DFT results

Mo5Ta4Hf (No. 123) was studied in r2SCAN, where its mean Bader charge (Hf) equals 1.06 e, its mean Bader charge (Ta) equals 0.55 e and its mean Bader charge (Mo) equals -0.65 e.
Within r2SCAN, Sn3InZr12 (No. 123) is found to have a mean Bader charge (Zr) of 0.55 e, a mean Bader charge (In) of -1.50 e and a mean Bader charge (Sn) of -1.69 e.
Within r2SCAN+rVV10, PbSrK2Br6 (No. 14) is found to have a mean Bader charge (K) of 0.86 e, a mean Bader charge (Sr) of 1.58 e, a mean Bader charge (Pb) of 1.22 e and a mean Bader charge (Br) of -0.75 e.
Within r2SCAN+U, Ba4NdMn3O12 (R-3m) is found to have a mean Bader charge (Ba) of 1.61 e, a mean Bader charge (Nd) of 2.17 e, a mean Bader charge (Mn) of 1.97 e and a mean Bader charge (O) of -1.21 e.
AlRuCrV (No. 216) was studied in r2SCAN, where its mean Bader charge (V) equals 0.90 e, its mean Bader charge (Cr) equals 0.07 e, its mean Bader charge (Ru) equals -2.49 e and its mean Bader charge (Al) equals 1.52 e.
Rb3NbS4 (Pnma) was studied in r2SCAN+rVV10, where its mean Bader charge (Rb) equals 0.83 e, its mean Bader charge (Nb) equals 1.92 e and its mean Bader charge (S) equals -1.10 e.
Within r2SCAN+rVV10, C14H10O6S (No. 11) is found to have a mean Bader charge (C) of 0.20 e, a mean Bader charge (H) of 0.22 e, a mean Bader charge (O) of -1.28 e and a mean Bader charge (S) of 2.66 e.
In3Ni5 (No. 65) was studied in r2SCAN, where its mean Bader charge (Ni) equals -0.25 e and its mean Bader charge (In) equals 0.42 e.
Within r2SCAN+U, FeLi4AsO6 (No. 5) is found to have a mean Bader charge (Li) of 0.90 e, a mean Bader charge (Fe) of 1.89 e, a mean Bader charge (As) of 2.82 e and a mean Bader charge (O) of -1.39 e.
IrFeCa2O6 double perovskite was studied in r2SCAN+U, where its mean Bader charge (Ca) equals 1.61 e, its mean Bader charge (Fe) equals 1.92 e, its mean Bader charge (Ir) equals 2.02 e and its mean Bader charge (O) equals -1.19 e.
TlCs2AsF6 (No. 225) was studied in r2SCAN, where its mean Bader charge (Cs) equals 0.92 e, its mean Bader charge (Tl) equals 0.87 e, its mean Bader charge (As) equals 2.01 e and its mean Bader charge (F) equals -0.79 e.
L12 erbium trialuminide was studied in r2SCAN, where its mean Bader charge (Er) equals 1.12 e and its mean Bader charge (Al) equals -0.37 e.
Within r2SCAN, rhombohedral Co17Th2 is found to have a mean Bader charge (Th) of 1.70 e and a mean Bader charge (Co) of -0.20 e.
Within r2SCAN+rVV10, C12H10Cl2N6O8 (P-1) is found to have a mean Bader charge (C) of 0.38 e, a mean Bader charge (H) of 0.23 e, a mean Bader charge (O) of -1.05 e, a mean Bader charge (N) of -0.83 e and a mean Bader charge (Cl) of 3.31 e.
(H3O)Na3(UO2)2(SeO3)4·H2O (No. 2) was studied in r2SCAN+rVV10, where its mean Bader charge (Na) equals 0.90 e, its mean Bader charge (U) equals 3.07 e, its mean Bader charge (H) equals 0.65 e, its mean Bader charge (Se) equals 2.08 e and its mean Bader charge (O) equals -1.13 e.
Within r2SCAN, RhSmSr3O6 (No. 167) is found to have a mean Bader charge (Sr) of 1.58 e, a mean Bader charge (Sm) of 2.02 e, a mean Bader charge (Rh) of 1.18 e and a mean Bader charge (O) of -1.33 e.